Simulation summary

compound; symmetry; theory; result
KCO3 (potassium peroxodicarbonate); P2_1/c; r²SCAN; unit cell volume (20 atoms) 315.6 Å³
NbTaZr2Si4; P2/m; r²SCAN; unit cell volume (8 atoms) 145.7 Å³
Li2H6PtO6; P-3; SCAN+rVV10; "volume of the unit cell 106.6 Å³; number of formula units Z 1; volume per atom 7.109 Å³"
Sn2Cu3Ag3; Pmm2; PBEsol; conventional cell volume (Z = 1) 129.0 Å³